r2SCAN run on L12 Nb3Si finished: volume of the unit cell = 67.89 Å³, number of formula units Z = 1
TM run on C2 Ta1 V2 (R-3m) finished: volume of the unit cell (hexagonal axes) = 165.2 Å³, number of formula units Z = 3, volume per atom = 11.02 Å³
r²SCAN+U run on Mn3V2O8 (Cmce) finished: volume of the unit cell = 618.8 Å³, number of formula units Z = 4
LDA run on B2 cobalt monoaluminide finished: volume of the unit cell = 21.80 Å³, number of formula units Z = 1
MACE-MPA-0 (machine-learned potential) run on L10 NiCu (P4/mmm) finished: volume of the unit cell = 22.93 Å³, number of atoms in the cell = 2
r2SCAN run on Cr1 Ge1 Tm1 (P-62m) finished: volume of the unit cell = 175.6 Å³, number of formula units Z = 3
MACE-MPA-0 (machine-learned potential) run on BaNbN2O8 (P-3m1) finished: volume of the unit cell (Z = 1) = 167.7 Å³
r2SCAN run on Mg2 Mo1 Rh3 (P4/mmm) finished: volume of the unit cell (Z = 1) = 87.72 Å³, volume per atom = 14.62 Å³
r²SCAN+rVV10 run on Tl2PbZrSe4 (C2/c) finished: volume of the unit cell = 899.2 Å³, number of atoms in the cell = 32
MACE-MPA-0 (machine-learned potential) run on Cl4 La3 Lu1 O4 (I4mm) finished: volume of the unit cell (Z = 2) = 457.4 Å³
r2SCAN run on cubic zirconium trialuminide finished: volume of the unit cell (4 atoms) = 68.20 Å³
LDA run on C4 Ge3 Pb1 Si6 (R3m) finished: volume of the unit cell (hexagonal axes, 42 atoms) = 613.2 Å³
r2SCAN run on C2 Mg1 Si2 (R-3m) finished: volume of the unit cell (hexagonal axes) = 168.5 Å³, number of atoms in the cell = 15, volume per atom = 11.23 Å³
r2SCAN run on caesium perbromate (I41/amd) finished: volume of the unit cell (Z = 4) = 485.8 Å³, volume per atom = 20.24 Å³
r2SCAN run on Mg4Se3O5 (R3) finished: volume of the unit cell (hexagonal axes, Z = 3) = 499.9 Å³, volume per atom = 13.89 Å³
rev-vdW-DF2 run on CdCl2-type cadmium dibromide (R-3m) finished: volume of the unit cell (hexagonal axes, 9 atoms) = 262.2 Å³
r2SCAN run on bismuth triselenide (R-3c) finished: volume of the unit cell (hexagonal axes) = 944.7 Å³, number of atoms in the cell = 30
PBE+U run on Ni2 O8 Se3 (C2/c) finished: volume of the unit cell (Z = 4) = 753.5 Å³
MACE-MPA-0 (machine-learned potential) run on Nb4CrOsB4 (P4/m) finished: volume of the unit cell (Z = 1) = 118.4 Å³
r2SCAN run on MnFePd6 (P4/mmm) finished: volume of the unit cell (Z = 1) = 116.7 Å³, volume per atom = 14.59 Å³
r2SCAN run on Ba2 O5 W1 (I4cm) finished: volume of the unit cell = 576.0 Å³, number of atoms in the cell = 32
PET-OMat-S (machine-learned potential) run on Au1 Bi8 Pd1 (C222) finished: volume of the unit cell = 590.0 Å³, number of atoms in the cell = 20
PBEsol run on Mo8 Nb1 Ta1 (P-1) finished: volume of the unit cell = 157.2 Å³, number of formula units Z = 1
r²SCAN+rVV10 run on magnesium silicofluoride (R-3) finished: volume of the unit cell (hexagonal axes) = 258.2 Å³, number of atoms in the cell = 24
r2SCAN run on Ir1 O3 Sr1 (P-1) finished: volume of the unit cell (Z = 6) = 379.2 Å³, volume per atom = 12.64 Å³
PBE run on Ca2 O6 Pt1 Zr1 (C2/m) finished: volume of the unit cell = 248.0 Å³, number of formula units Z = 2
r2SCAN run on Au1 Ga1 Sc2 (Fm-3m) finished: volume of the unit cell (Z = 4) = 307.8 Å³
r²SCAN+rVV10 run on antifluorite disodium telluride finished: volume of the unit cell = 379.3 Å³, number of formula units Z = 4
PBEsol run on Ag1 Si4 (Fmmm) finished: volume of the unit cell = 346.3 Å³, number of formula units Z = 4, volume per atom = 17.32 Å³
r²SCAN+rVV10 run on InAl4N5 (Cmc21) finished: volume of the unit cell = 449.2 Å³, number of formula units Z = 4
LDA run on Ir3PdSn4 (P21/c) finished: volume of the unit cell = 605.1 Å³, number of atoms in the cell = 32
r²SCAN+U run on Cd1 Ni4 O16 Pd2 Pt2 Zn3 (Pmm2) finished: volume of the unit cell = 312.5 Å³, number of formula units Z = 1, volume per atom = 11.16 Å³